crystal; space group; case; expt.; theory; result
AgTlTe; Pnma; -; standard entropy = 178.7 J/(mol K) (298 K, EMF); DFT (PBEsol); "frequency of the lowest Γ-point optical mode (negative values denote imaginary frequencies) 24.44 cm^-1; α_V/3 (300 K) 22.52 ×10⁻⁶ K⁻¹; Grüneisen γ(300 K) 2.014; C_P(T = 300 K) 76.98 J/(mol K); entropy (298.15 K) 170.46 J/(mol K)"
TiTa4Fe5; P4/mmm, tetragonal; +1.2% (001) biaxial strain; -; PBEsol+DMFT; coefficient of the T-linear term in the electronic heat capacity 74.81 mJ/(mol K²)
Ca2PdAl12; P4/nbm; -; -; r2SCAN meta-GGA; "E_hull 39 meV per atom; cohesive energy of the solid 3.69 eV/atom; DOS(E_F) 0.30 per eV per atom; Sommerfeld parameter γ from the bare DOS at E_F 10.5 mJ/(mol K²); density 2.88 g/cm^3"
TiCrB3; Cmcm; -; -; r2SCAN meta-GGA; "E_hull 48 meV per atom; cohesive energy of the solid 6.14 eV/atom; DOS(E_F) 0.46 per eV per atom; Sommerfeld parameter γ from the bare DOS at E_F 5.40 mJ/(mol K²); density 5.14 g/cm^3"